| Compound | Symmetry | System | Theory | Work function φ [eV] |
|---|---|---|---|---|
| (10-10) Ti5Si surface | R32 | 7.2 Å slab | r2SCAN | 3.37 |